First-principles data

In$_2$ScY$_2$ (No. 71)
functional: r2SCAN meta-GGA
optical dielectric constant (real part, 633 nm): -2.8
imaginary dielectric function ε$_2$(633 nm): 13

Cu$_2$GeSe$_3$ (No. 157)
functional: r2SCAN meta-GGA
optical dielectric constant (real part, 633 nm): 5.3
imaginary dielectric function ε$_2$(633 nm): 6.0

Cu$_2$Pd$_4$Pt$_5$ (No. 12)
functional: r2SCAN meta-GGA
optical dielectric constant (real part, 633 nm): -20
imaginary dielectric function ε$_2$(633 nm): 22

AgGa$_3$Sc$_4$ (No. 123)
functional: r2SCAN meta-GGA
optical dielectric constant (real part, 633 nm): -1.2
imaginary dielectric function ε$_2$(633 nm): 22

Ca$_2$Ni$_2$Zn$_{15}$ (No. 166)
functional: r2SCAN meta-GGA
optical dielectric constant (real part, 633 nm): -12
imaginary dielectric function ε$_2$(633 nm): 22

AgAuInSc (No. 216)
functional: r2SCAN meta-GGA
optical dielectric constant (real part, 633 nm): -6.9
imaginary dielectric function ε$_2$(633 nm): 18

AgBiZr$_6$ (No. 69)
functional: r2SCAN meta-GGA
optical dielectric constant (real part, 633 nm): 0.07
imaginary dielectric function ε$_2$(633 nm): 22

Sr3Sc2HfAs6 (C2/m)
functional: r2SCAN+rVV10
optical dielectric constant (real part, 633 nm): 3.9
imaginary dielectric function ε$_2$(633 nm): 9.0

La3Ni3In8 (C2/m)
functional: r2SCAN meta-GGA
optical dielectric constant (real part, 633 nm): -1.7
imaginary dielectric function ε$_2$(633 nm): 23

La2MgIr2Al (Ibam)
functional: r2SCAN meta-GGA
optical dielectric constant (real part, 633 nm): -2.9
imaginary dielectric function ε$_2$(633 nm): 15

HoRe2 (P63/mmc)
functional: r2SCAN meta-GGA
optical dielectric constant (real part, 633 nm): -8.0
imaginary dielectric function ε$_2$(633 nm): 29

Ag$_2$Eu (No. 74)
functional: r2SCAN meta-GGA
optical dielectric constant (real part, 633 nm): -9.8
imaginary dielectric function ε$_2$(633 nm): 15

AuCu$_2$Y$_4$Zn (No. 166)
functional: r2SCAN meta-GGA
optical dielectric constant (real part, 633 nm): -2.0
imaginary dielectric function ε$_2$(633 nm): 8.6

Ca$_4$MgN$_8$Ta$_3$ (No. 166)
functional: r2SCAN meta-GGA
optical dielectric constant (real part, 633 nm): 6.6
imaginary dielectric function ε$_2$(633 nm): 1.4

AlAu$_4$Ba$_2$Zn$_3$ (No. 115)
functional: r2SCAN meta-GGA
optical dielectric constant (real part, 633 nm): -11
imaginary dielectric function ε$_2$(633 nm): 17

BaGaIn$_2$Sn (No. 44)
functional: r2SCAN meta-GGA
optical dielectric constant (real part, 633 nm): 1.8
imaginary dielectric function ε$_2$(633 nm): 26